Hf3Bi2 (space group R-3m) | PBEsol | K0: 86 GPa
uranium diantimonide (space group P4/nmm) | PBEsol+SOC | total magnetic moment per atom: 0.0 μ_B/atom
Ba2MgBiAs (space group Cmc21) | r2SCAN+rVV10 and r2SCAN | Fröhlich polaron constant α of conduction electrons: 0.527 | conduction-band polaron binding energy: 9.8 meV | electron-polaron mass m_pol: 0.19 m₀ | Fröhlich coupling constant α for holes: 0.879 | polaron binding energy for holes: 16 meV | polaron effective mass mp* (holes): 0.41 m₀
β-NaFeO2-type zinc germanium nitride, N-site vacancy (V_N), Wyckoff position 4a at (0.1, 0.14, 0.39), chemical potentials set by the host's decomposition phases | r2SCAN with HSE06 band edges (remark: further charges may be stable) | formation energy with the Fermi level at midgap: 1.47 eV